Simulation summary

[r2SCAN+U] iron(III) fluoride [P2_1, monoclinic]: magnetic moment = 0.00 μB per formula unit
[r2SCAN+rVV10] Suzuki-type MnNa6Cl8 (remark: other calculations of this phase find no net moment): magnetic moment = 5.00 μB/formula unit
[DFT (PBE)] Rh3EuB [Pm-3m, cubic]: net moment = 5.9 μB/formula unit
[PBE+U] V2Y5O12 [C2/m, monoclinic] (remark: other calculations of this phase find no net moment): net magnetic moment = 1.01 μB/formula unit